Calculations on RbTlGe$_{2}$F$_{6}$ in #15 with r2SCAN yield a principal component of the electric field gradient at the rubidium site of -5.09 ×10²¹ V/m², an EFG asymmetry parameter η at the Rb site of 0.58, a size of the Rb NMR quadrupolar coupling C$_{Q}$ of 16.4 MHz, a position of the highest-frequency peak in the rubidium NQR spectrum of 8.66 MHz, a principal component of the electric field gradient at the thallium site of 5.66 ×10²¹ V/m² and an EFG asymmetry parameter η at the Tl site of 0.31.
Calculations on CH$_{6}$CaN$_{2}$O$_{10}$Re$_{2}$ in #2 with r2SCAN+rVV10 shifted to the HSE06 gap yield a n(589 nm) at 26° from the b axis of 1.81, a refractive index at 589 nm for light polarized at 14° to a of 1.86 and a n (λ = 589 nm, E at 41° to c) of 1.88.
With r2SCAN+U, we obtain for K$_{2}$Pu$_{2}$Cl$_{7}$ in #65 a N_6d(E$_{F}$) of Pu in states/(eV·Pu atom) of 0.043, a N_5f(E$_{F}$) of Pu in states/(eV·Pu atom) of 3.87 and a N_3p(E$_{F}$) of Cl in states/(eV·Cl atom) of 0.026.
Calculations on In$_{2}$CrF$_{8}$ in #12 with r2SCAN+U yield an average on-site plus induced spin moment μ$_{s}$ per Cr of 4 μ_B.